{"formula": "trigonal NiSe", "sg": "P-3m1", "case": "free-standing 2D crystal, 2 layers thick", "xc": "PBEsol+DMFT", "Sommerfeld constant [mJ/(mol K²)]": 5.444}
{"formula": "hexagonal BaAuAs", "sg": "P63/mmc", "xc": "r2SCAN+rVV10", "heat capacity at 50 K and constant volume [J/(mol K)]": 42.0, "heat capacity at 100 K and constant volume [J/(mol K)]": 62.4, "heat capacity at 200 K and constant volume [J/(mol K)]": 71.1, "heat capacity at 298 K and constant volume [J/(mol K)]": 73.2, "heat capacity at 600 K and constant volume [J/(mol K)]": 74.4, "heat capacity at 1000 K and constant volume [J/(mol K)]": 74.7}
{"formula": "MgAl2Se4", "sg": "I-42m", "xc": "r²SCAN", "lowest Γ-point phonon frequency excluding acoustic modes (imaginary reported as negative) [1/cm]": 94.39, "direction-averaged CLTE at 300 K [ppm/°C]": 7.110, "Grüneisen coefficient at a temperature of 300 K": 0.584, "molar heat capacity at constant pressure and 300 K [J/(mol K)]": 158.41, "entropy (298.15 K) [J/(mol K)]": 217.84}
{"formula": "tetragonal La8Pd5Au", "sg": "I-4", "xc": "r²SCAN", "E_hull [meV per atom]": 34, "cohesive energy [eV atom⁻¹]": 4.66, "DOS at the Fermi level [per eV per atom]": 1.03, "unenhanced Sommerfeld coefficient γ [mJ/(mol K²)]": 33.9, "ρ_calc [g/cm3]": 7.78, "E_form (SOC) [eV atom⁻¹]": -0.713}
{"formula": "BaRh6SiSb3", "sg": "P-6m2", "xc": "r²SCAN", "E_hull [meV per atom]": 44, "cohesive energy [eV atom⁻¹]": 4.91, "DOS at the Fermi level [per eV per atom]": 0.36, "unenhanced Sommerfeld coefficient γ [mJ/(mol K²)]": 9.5, "ρ_calc [g/cm3]": 9.73, "E_form (SOC) [eV atom⁻¹]": -0.635}
{"formula": "PtMo2Se2Te4", "sg": "P-6m2", "xc": "PBEsol+DMFT", "Sommerfeld constant [mJ/(mol K²)]": 8.793}
{"formula": "tetragonal Zr4VZn3", "sg": "P4/mmm", "xc": "r²SCAN", "E_hull [meV per atom]": 0.0, "cohesive energy [eV atom⁻¹]": 4.23, "DOS at the Fermi level [per eV per atom]": 0.30, "unenhanced Sommerfeld coefficient γ [mJ/(mol K²)]": 5.68, "ρ_calc [g/cm3]": 6.80}
{"formula": "rhombohedral NiB4", "sg": "R-3m", "case": "biaxially strained by -2% in the (0001) plane", "xc": "PBEsol+DMFT", "Sommerfeld constant [mJ/(mol K²)]": 1.760}
{"formula": "orthorhombic SnSi4", "sg": "Imma", "xc": "GGA-PBEsol", "lowest Γ-point phonon frequency excluding acoustic modes (imaginary reported as negative) [1/cm]": 43.36, "direction-averaged CLTE at 300 K [ppm/°C]": 0.947, "Grüneisen coefficient at a temperature of 300 K": 0.144, "molar heat capacity at constant pressure and 300 K [J/(mol K)]": 105.90, "entropy (298.15 K) [J/(mol K)]": 131.70}
{"formula": "La2Rh3Ge", "sg": "P63/mmc", "xc": "PBEsol+DMFT", "Sommerfeld constant [mJ/(mol K²)]": 11.334}
{"formula": "tetragonal Pd5Cu4", "sg": "I4/mmm", "case": "(110)-oriented surface, 11.4 Å thick", "xc": "PBEsol+DMFT", "Sommerfeld constant [mJ/(mol K²)]": 11.538}
{"formula": "orthorhombic Ba3LaS4", "sg": "Cmmm", "xc": "r2SCAN+rVV10", "E_hull [meV per atom]": 33, "cohesive energy [eV atom⁻¹]": 5.32, "DOS at the Fermi level [per eV per atom]": 0.26, "unenhanced Sommerfeld coefficient γ [mJ/(mol K²)]": 4.96, "ρ_calc [g/cm3]": 4.66}